Simulation summary

Q: What does PET-MAD-S 1.6 (machine-learned potential) give for orthorhombic GaB4N4Sb [Imm2] (remark: doubtful: it relaxed to a cell whose proportions differ from the given one's by over 8%)?
A: The cell volume per atom is 9.0 Å3/atom.

Q: What does MACE-MPA-0 (machine-learned potential) give for rhombohedral ordered InAs0.8Sb0.2 [R3m]?
A: The E_form is -0.21 eV/atom.

Q: What does r²SCAN+rVV10 give for elpasolite Cs2NaLaBr6 [Fm-3m]?
A: The nearest-neighbour Na–Br distance is 2.83 angstrom, the nearest-neighbour La–Br distance is 2.90 angstrom and the nearest-neighbour Cs–Br distance is 4.05 angstrom.

Q: What does r²SCAN+rVV10 give for monoclinic Fe5Co [P2/m]?
A: The magnetic moment is 2.47 Bohr magnetons per atom.

Task: estimate the a learned potential, on a structure that the potential relaxed and DFT didn't result for trigonal LiVF6 [P312].
Answer: volume after relaxation with a machine-learning interatomic potential instead of DFT 12.81 Å3/atom, MLIP formation energy (MLIP-relaxed structure, no DFT relaxation) -2.744 eV/atom and MLIP energy above competing phases (MLIP-relaxed structure, no DFT relaxation) 58 meV per atom

Q: What does PBEsol+DMFT at 600 K with a fixed double counting give for orthorhombic Ni8ZnSi2 [Immm]?
A: The share of the density of states projected onto magnetic ions at the poorer gap edge in dynamical mean-field theory (0 if there is no gap or a wide band sets it) is 0.00 %.

Task: estimate the r²SCAN result for a neutral N vacancy defect in monoclinic HfZr4N [C2/c] (N-rich chemical potentials).
Answer: E_f 4.03 eV

Task: estimate the r²SCAN with HSE06 band edges result for Sr on Sc's site in SrSc2F8 [C2/m] (remark: further charges may be stable).
Answer: number of unpaired spins in charge state 0 1 and number of unpaired spins in charge state -1 0.00